Computed values

| Compound | Space group | Functional | ΔH_f [eV per atom] |
|---|---|---|---|
| Cl8Hg2K2Pd | C2/m, No. 12 | r²SCAN | -1.25 |